Within r2SCAN, the scandium ruthenium antimonide ScRuSb (P-62m) is found to have an occupation n_3d per Sc atom of 1.9, a centre of gravity of the occupied Sc 3d states with respect to the Fermi energy of -2.30 eV, an occupation n_4d per Ru atom of 7.6, a centre of gravity of the occupied Ru 4d states with respect to the Fermi energy of -2.16 eV, an occupation n_5s per Sb atom of 1.4 and a centre of gravity of the occupied Sb 5s states with respect to the Fermi energy of -10.52 eV. Within r²SCAN+rVV10, TlSbO3 (P6322) is found to have an occupation n_6s per Tl atom of 1.7, a band center ε_6s − E_VBM of occupied Tl states of -3.20 eV, an occupation n_6p per Tl atom of 0.7, a band center ε_6p − E_VBM of occupied Tl states of -3.12 eV, an occupation n_5s per Sb atom of 0.7 and a band center ε_5s − E_VBM of occupied Sb states of -8.80 eV. Within r2SCAN, VPd9Ga2 intermetallic (P4/mmm) is found to have an occupation n_4p per Ga atom of 1.9 and a centre of gravity of the occupied Ga 4p states with respect to the Fermi energy of -3.86 eV. Hf3Ru4Ga intermetallic (R-3m) was studied in r2SCAN, where its occupation n_4p per Ga atom equals 2.2 and its centre of gravity of the occupied Ga 4p states with respect to the Fermi energy equals -3.34 eV. Within r2SCAN, the titanium chromium germanide Ti8CrGe2 (Immm) is found to have an occupation n_4p per Ge atom of 3.4 and a centre of gravity of the occupied Ge 4p states with respect to the Fermi energy of -3.34 eV. Within r²SCAN+U+rVV10, RbCrSn2Cl8 (P-1) is found to have an occupation n_4p per Rb atom of 6.0, a band center ε_4p − E_VBM of occupied Rb states of -9.52 eV, an occupation n_3d per Cr atom of 4.5, a band center ε_3d − E_VBM of occupied Cr states of -2.79 eV, an occupation n_5s per Sn atom of 1.9 and a band center ε_5s − E_VBM of occupied Sn states of -4.35 eV. the gadolinium tungsten boride Gd3WB7 (Cmcm) was studied in r2SCAN, where its occupation n_2p per B atom equals 2.4 and its centre of gravity of the occupied B 2p states with respect to the Fermi energy equals -3.71 eV. Within r2SCAN, Nb2CP (P63/mmc) is found to have an occupation n_4d per Nb atom of 4.1, a centre of gravity of the occupied Nb 4d states with respect to the Fermi energy of -3.95 eV, an occupation n_2p per C atom of 3.2, a centre of gravity of the occupied C 2p states with respect to the Fermi energy of -4.78 eV, an occupation n_3p per P atom of 3.6 and a centre of gravity of the occupied P 3p states with respect to the Fermi energy of -4.29 eV. Within r2SCAN, Rb2TcCl2F4 (C2/m) is found to have an occupation n_4p per Rb atom of 6.0, a band center ε_4p − E_VBM of occupied Rb states of -9.30 eV, an occupation n_4d per Tc atom of 4.7, a band center ε_4d − E_VBM of occupied Tc states of -3.22 eV, an occupation n_3p per Cl atom of 5.5 and a band center ε_3p − E_VBM of occupied Cl states of -2.43 eV. Within r2SCAN, Th2Ni7 (R-3m) is found to have an occupation n_6d per Th atom of 3.1, a centre of gravity of the occupied Th 6d states with respect to the Fermi energy of -3.12 eV, an occupation n_5f per Th atom of 0.7, a centre of gravity of the occupied Th 5f states with respect to the Fermi energy of -2.05 eV, an occupation n_3d per Ni atom of 8.8 and a centre of gravity of the occupied Ni 3d states with respect to the Fermi energy of -2.04 eV. Within r2SCAN, RbCoNpN3 (P-1) is found to have an occupation n_4p per Rb atom of 6.0, a band center ε_4p − E_VBM of occupied Rb states of -12.28 eV, an occupation n_3d per Co atom of 7.4, a band center ε_3d − E_VBM of occupied Co states of -2.86 eV, an occupation n_6d per Np atom of 1.8 and a band center ε_6d − E_VBM of occupied Np states of -4.04 eV. Within r2SCAN, the iron ruthenium phosphide FeRuP (P4/nmm) is found to have an occupation n_3d per Fe atom of 6.7, a centre of gravity of the occupied Fe 3d states with respect to the Fermi energy of -3.33 eV, an occupation n_4d per Ru atom of 7.3, a centre of gravity of the occupied Ru 4d states with respect to the Fermi energy of -2.83 eV, an occupation n_3p per P atom of 3.6 and a centre of gravity of the occupied P 3p states with respect to the Fermi energy of -5.85 eV. Mg4CuAu3 intermetallic (R-3m) was studied in r2SCAN, where its occupation n_3d per Cu atom equals 9.9, its centre of gravity of the occupied Cu 3d states with respect to the Fermi energy equals -2.96 eV, its occupation n_5d per Au atom equals 9.8 and its centre of gravity of the occupied Au 5d states with respect to the Fermi energy equals -5.18 eV. Within r2SCAN, MgIr2Al3 intermetallic (Cmmm) is found to have an occupation n_5d per Ir atom of 8.3, a centre of gravity of the occupied Ir 5d states with respect to the Fermi energy of -3.50 eV, an occupation n_3p per Al atom of 2.1 and a centre of gravity of the occupied Al 3p states with respect to the Fermi energy of -4.11 eV. Within r2SCAN, SrCe2Se2F4 (I4/mmm) is found to have an occupation n_2p per F atom of 5.6 and a band center ε_2p − E_VBM of occupied F states of -6.40 eV. Ba6Ag2N (P21/c) was studied in r2SCAN, where its occupation n_5p per Ba atom equals 6.0, its centre of gravity of the occupied Ba 5p states with respect to the Fermi energy equals -14.34 eV, its occupation n_4d per Ag atom equals 9.9, its centre of gravity of the occupied Ag 4d states with respect to the Fermi energy equals -4.80 eV, its occupation n_2p per N atom equals 4.8 and its centre of gravity of the occupied N 2p states with respect to the Fermi energy equals -2.11 eV. Within r²SCAN+rVV10, C18H15Cl6NO5 (P1) is found to have an occupation n_2p per C atom of 2.5, a band center ε_2p − E_VBM of occupied C states of -5.74 eV, an occupation n_1s per H atom of 0.6, a band center ε_1s − E_VBM of occupied H states of -6.09 eV, an occupation n_2p per O atom of 4.5 and a band center ε_2p − E_VBM of occupied O states of -5.29 eV. Within r²SCAN+rVV10, the potassium lead neptunium sulfide K3PbNp3S8 (R-3m) is found to have an occupation n_5f per Np atom of 4.0, a centre of gravity of the occupied Np 5f states with respect to the Fermi energy of -1.22 eV, an occupation n_3p per S atom of 4.7 and a centre of gravity of the occupied S 3p states with respect to the Fermi energy of -2.85 eV. YPt5 intermetallic (Cmmm) was studied in r2SCAN, where its occupation n_4d per Y atom equals 2.2, its centre of gravity of the occupied Y 4d states with respect to the Fermi energy equals -3.51 eV, its occupation n_5d per Pt atom equals 9.0 and its centre of gravity of the occupied Pt 5d states with respect to the Fermi energy equals -3.12 eV. Rb2UPo3 (C2/m) was studied in r²SCAN+rVV10, where its occupation n_4p per Rb atom equals 6.0, its band center ε_4p − E_VBM of occupied Rb states equals -11.33 eV, its occupation n_6d per U atom equals 2.3, its band center ε_6d − E_VBM of occupied U states equals -2.55 eV, its occupation n_5f per U atom equals 2.9 and its band center ε_5f − E_VBM of occupied U states equals -0.59 eV. C12H16N2O3 (P-1) was studied in r²SCAN+rVV10, where its occupation n_2p per C atom equals 2.8, its band center ε_2p − E_VBM of occupied C states equals -4.41 eV, its occupation n_1s per H atom equals 0.7, its band center ε_1s − E_VBM of occupied H states equals -5.10 eV, its occupation n_2p per O atom equals 4.5 and its band center ε_2p − E_VBM of occupied O states equals -3.40 eV. the lanthanum magnesium antimonide LaMg5Sb4 (P-3m1) was studied in r²SCAN+rVV10, where its occupation n_5d per La atom equals 2.3, its centre of gravity of the occupied La 5d states with respect to the Fermi energy equals -2.85 eV, its occupation n_4f per La atom equals 0.2, its centre of gravity of the occupied La 4f states with respect to the Fermi energy equals -2.26 eV, its occupation n_5s per Sb atom equals 1.7 and its centre of gravity of the occupied Sb 5s states with respect to the Fermi energy equals -10.28 eV. Within r2SCAN, the hafnium chromium germanide HfCr6Ge6 (Amm2) is found to have an occupation n_4p per Ge atom of 2.9 and a centre of gravity of the occupied Ge 4p states with respect to the Fermi energy of -3.77 eV. Within r²SCAN+rVV10, the rubidium potassium indium iodide RbK3In2I6 (C2/m) is found to have an occupation n_5p per In atom of 0.9, an occupation n_5p per I atom of 5.6 and a band center ε_5p − E_VBM of occupied I states of -1.68 eV.